DFT results

Q: What does HSE06 give for orthorhombic CsCdGaF6 (space group #74)?
A: The calculated lowest direct bandgap is 6.20 eV and the calculated band gap with SOC is 6.19 eV.

Q: What does r2SCAN+U give for rhombohedral CuFeRh2O5 (space group #160)?
A: The spin-spiral stabilization energy relative to the most stable collinear configuration is 19.1 meV per magnetic atom, the spin-spiral wavelength λ is 10 angstrom, the deviation from collinearity of the nearest mutually rotated spins in the spin spiral is 60 ° and the twist rate of the spin spiral is 377 ° per nm.

Q: What does r2SCAN+rVV10 give for C8H12O6P2 (space group P21/c)?
A: The calculated energy gap is 4.70 eV.

Task: estimate the MACE-MPA-0 (machine-learned potential) result for Sn replacing In (Sn_{In}) (site 8 of 8) in triclinic Mg2In4Ga (space group #1) (1 out of 16).
Answer: energy of substitution -0.01 eV

Q: What does PBEsol give for cubic GaNbO4 (space group #216) (-0.75% [110] uniaxial strain) (remark: without LO-TO splitting)?
A: The maximum zone-center phonon frequency (no LO-TO splitting) is 1015 1/cm.

Task: estimate the r²SCAN result for orthorhombic Pt2TiSi (space group #63).
Answer: modulus of rigidity 76 GPa and tensile modulus 204 GPa

Q: What does CHGNet 0.3.0 (machine-learned potential) give for tetragonal CeFeGe3 (space group #107) (+1% [001] uniaxial strain) (remark: without LO-TO splitting)?
A: The maximum zone-center phonon frequency (no LO-TO splitting) is 247 1/cm.

Q: What does r²SCAN give for In3AlP4 (space group P-43m)?
A: The largest linear electro-optic coefficient is 2.15 pm/V, the (n³r)_max is 57.4 pm/V, the maximum electro-optic figure of merit n³r/ε (ε along the field) is 4.91 pm/V and the index of refraction (n) is 2.987.

Task: estimate the r²SCAN result for monoclinic Ca2La2O5 (space group #12).
Answer: mass density 5.10 g/cc, energy relative to the most stable decomposition products 63 meV per atom and atomization energy per atom 6.33 eV per atom

Q: What does r²SCAN give for tetragonal Ca5PdAu4 (space group #123)?
A: The average QTAIM atomic volume of Ca is 13.7 Å3, the average QTAIM atomic volume of Pd is 30.5 Å3 and the average QTAIM atomic volume of Au is 32.9 Å3.

Q: What does r2SCAN+U give for trigonal MgNi2O3 (space group #164) (temp. 300 K)?
A: The a-axis κph within one 100 nm crystallite is 15 W/(m K), the b-axis lattice thermal conductivity of a single 100 nm grain is 15 W/(m K) and the c-axis κph within one 100 nm crystallite is 9.4 W/(m K).

Q: What does HSE06 give for orthorhombic Gd2O2(CO3) (space group #40)?
A: The calculated energy gap is 5.96 eV.

Task: estimate the r2SCAN+rVV10 result for Mo (110)/CuInTe2 (110) (remark: this method failed a lab check: work of separation).
Answer: separation work 2.10 J m-2

Q: What does r²SCAN give for triclinic Lu4Hf3O12 (space group #2)?
A: The distance to the convex hull is 0.0 meV per atom, the atomization energy per atom is 7.56 eV per atom, the mass density is 9.88 g/cc and the formation energy per atom including spin-orbit coupling is -3.849 eV per atom.

Q: What does r2SCAN+rVV10 with HSE06 band edges give for Ni on Sn's site in SnF4 (space group I4/mmm)?
A: The zero-phonon line (ZPL) for electron capture at q = 0 is 3.44 eV, the relaxation energy for electron capture in charge state 0 is 0.87 eV, the mean phonon energy of the q → q − 1 electron-capture transition with q = 0 is 64 meV, the lower bound on the HR factor for electron capture at charge 0 is 13.7, the classical barrier for nonradiative electron capture in the 0 charge state is 1.89 eV and the peak emission energy Eem for electron capture at charge 0 (if radiative) is 2.57 eV.

Q: What does r2SCAN+rVV10 give for Ge2Ta2O7 (space group Cmc21)?
A: The cell volume per atom is 13.0 Å3/atom.

Task: estimate the BEEF-vdW result for a free-standing 2D crystal of Mn2Ga2Se5 (parallel-stacked bilayer with Se directly above non-interfacial Se).
Answer: N(E) within ~0.2 eV of EF 0.205 states/eV per atom and largest local magnetic moment (spin contribution) 4.292 Bohr magnetons

Q: What does r²SCAN give for tetragonal NaCa2Ga2N2F (space group #129)?
A: The cell volume per atom is 15.2 Å3/atom.

Q: What does r²SCAN give for tetragonal TiNbIn2 (space group #123)?
A: The plasma energy ħω_p is 3.66 eV, the √⟨v_F²⟩ is 4.47 ×10⁵ m/s, the product of electrical resistivity ρ and carrier mean free path λ is 17.5 ×10⁻¹⁶ Ω m², the ωp,min is 3.30 eV, the largest principal plasma frequency is 3.83 eV and the ρλ along the most favorable axis is 16.1 ×10⁻¹⁶ Ω m².

Q: What does r2SCAN+rVV10 give for orthorhombic LaIn2Sb2 (space group #63)?
A: The mean ε2 over 800–2500 nm (interband only, no Drude term) is 36.

Task: estimate the r²SCAN result for monoclinic Ca4Pd4Si3 (space group #15).
Answer: elastic constant C44 39.8 GPa, elastic constant C55 47.5 GPa, elastic constant C66 39.3 GPa, elastic constant C15 -9.1 GPa, elastic constant C25 7.7 GPa and elastic constant C35 -5.4 GPa

Task: estimate the r²SCAN result for a dilute Pt dopant in C15 LaNi2 (remark: it replaces Ni).
Answer: dissolution energy at saturation 0.49 eV and misfit volume ΔV 6.6 Å³ per solute atom

Q: What does r²SCAN give for tetragonal Ca8In (space group #139)?
A: The formation enthalpy is -0.11 eV per atom.

Q: What does r2SCAN+rVV10 give for triclinic C10H9N3OS (space group #2)?
A: The modulus of rigidity is 4.9 GPa, the tensile modulus is 13.0 GPa, the ν is 0.32, the mass density is 1.50 g/cc, the modulus of hydrostatic compression is 10.4 GPa and the universal anisotropy is 4.0.